First-principles data

| Formula | Space group | Functional | Remark | Result |
|---|---|---|---|---|
| Se4Sn2Sr | Fdd2 | DFT-LDA | it relaxed far from the starting structure | unit cell volume 6196 Å³; number of formula units Z 32; volume per atom 27.66 Å³ |
| FeNpO4 | P21/c | r²SCAN+U | - | unit cell volume (12 atoms) 154.9 Å³ |